Simulation summary

r²SCAN predicts that the Sc-Ga-Al compound Sc$_{2}$GaAl$_{3}$ (Pmm2) has a conventional cell volume of 107.8 Å³ and a number of atoms in the cell of 6. PET-OMAD-S (machine-learned potential) gives cesium copper gold iodide (Cs$_{2}$CuAuI$_{6}$) (I4/mmm) a unit-cell volume of 766.8 Å³ and a number of formula units Z of 2. rev-vdW-DF2 predicts that ZrSn2PtS8 (P3m1) has a unit cell volume (12 atoms) of 259.9 Å³ and a volume per atom of 21.66 Å³. r2SCAN+D4 gives Ca$_{3}$Cr$_{2}$O$_{12}$Si$_{3}$ (Ia$\bar{3}$d) a cell volume V (Z = 8) of 1717 Å³ and a volume per atom of 10.73 Å³. PBEsol gives zirconium nickel arsenide (ZrNi$_{4}$As$_{2}$) (P4$_{2}$/mnm) a cell volume V of 181.8 Å³ and a number of formula units Z of 2. PET-OMAD-S (machine-learned potential) gives the Au-In-Sn compound Au$_{2}$In$_{2}$Sn (P3m1) a conventional cell volume of 118.2 Å³ and a number of formula units Z of 1. HSE06 predicts that mcconnellite (CrCuO$_{2}$) has a unit cell volume (hexagonal axes) of 131.2 Å³, a number of atoms in the cell of 12 and a volume per atom of 10.93 Å³. r2SCAN+rVV10 gives AlB$_{3}$Sb$_{4}$ (Pmm2) a volume of the conventional unit cell of 204.1 Å³, a number of formula units Z of 1 and a volume per atom of 25.51 Å³. r²SCAN predicts that lithium copper indium oxide (Li$_{3}$Cu$_{2}$In$_{5}$O$_{10}$) (R3m) has a unit cell volume (hexagonal axes) of 753.6 Å³ and a number of atoms in the cell of 60. r2SCAN-L gives the Zr-Cd-Ag compound ZrCdAg$_{2}$ (I$\bar{4}$m2) a unit cell volume of 154.6 Å³, a number of formula units Z of 2 and a volume per atom of 19.32 Å³. r²SCAN gives BeAl2O4 (R-3) a cell volume V (hexagonal axes, 126 atoms) of 1293 Å³ and a volume per atom of 10.26 Å³. PBE+D3(BJ) gives HfZrTiS6 (R3) a unit cell volume (hexagonal axes) of 552.6 Å³ and a number of formula units Z of 3. PBEsol predicts that CGe$_{2}$Si$_{5}$Sn$_{2}$ (Imm2) has a volume of the unit cell (Z = 2) of 415.7 Å³ and a volume per atom of 20.79 Å³. r²SCAN gives NbTiMo4 (Cmmm) a unit cell volume of 192.0 Å³ and a number of formula units Z of 2. r²SCAN predicts that LiTaB4 (P6/mmm) has a unit-cell volume (6 atoms) of 55.32 Å³. BEEF-vdW predicts that the Ru-Co-Al compound Ru$_{3}$CoAl$_{4}$ (Fmmm) has a cell volume V (Z = 4) of 421.7 Å³. HSE06 predicts that ClCs$_{2}$I$_{3}$Zn (Immm) has a volume of the unit cell (14 atoms) of 586.3 Å³ and a volume per atom of 41.88 Å³. r²SCAN predicts that cesium thallium cadmium fluoride (Cs$_{3}$Tl$_{2}$Cd$_{2}$F$_{13}$) (I4/mmm) has a volume of the unit cell (40 atoms) of 671.6 Å³. PET-OMAD-S+D3(BJ) (machine-learned potential) predicts that calcium magnesium bismuth chloride (CaMgBiCl) (R$\bar{3}$m) has a volume of the conventional unit cell (hexagonal axes) of 629.5 Å³ and a number of atoms in the cell of 24. LDA predicts that Ge$_{2}$InS$_{4}$ScSe (Cm) has a unit-cell volume of 374.5 Å³, a number of formula units Z of 2 and a volume per atom of 20.80 Å³. r²SCAN gives CsF$_{8}$H$_{2}$Ru (C2/m) a unit cell volume (Z = 2) of 396.7 Å³. PET-OMat-S (machine-learned potential) predicts that FeRu3PtNi3 (P-4m2) has a conventional cell volume of 101.3 Å³, a number of atoms in the cell of 8 and a volume per atom of 12.67 Å³. r²SCAN gives Na3Sb (Pmm2) a unit cell volume of 113.1 Å³ and a number of atoms in the cell of 4. r2SCAN+U gives chromium tantalum oxide (Cr$_{2}$TaO$_{6}$) (P4$_{2}$/mnm) a conventional cell volume of 186.8 Å³ and a number of formula units Z of 2.